First-principles data

formula; space group; method; result
monoclinic Zr4V2Zn3C3 (zirconium vanadium zinc carbide); C2/c, No. 15; r²SCAN; "states at the Fermi level per eV per atom of its element (Zr 4d) 0.58; states at the Fermi level per eV per atom of its element (V 3d) 1.08; states at the Fermi level per eV per atom of its element (Zn 3d) 0.016; states at the Fermi level per eV per atom of its element (C 2p) 0.092"
monoclinic B5H2InO10; C2, No. 5; r²SCAN; "energy above hull 0.0 meV/atom; cohesive energy 5.93 eV/atom; density 3.83 g/cm³"
orthorhombic Ba4MgTa10O30 (barium magnesium tantalum oxide); Imm2, No. 44; r²SCAN; "mean Bader basin volume (Ba) 22.8 Å³; mean Bader basin volume (Mg) 5.2 Å³; mean Bader basin volume (Ta) 9.0 Å³; mean Bader basin volume (O) 13.9 Å³"
hexagonal CaPd2Al3 intermetallic; P6/mmm, No. 191; r²SCAN; "permittivity at 633 nm (ε1) -12; permittivity at 633 nm (ε2) 10"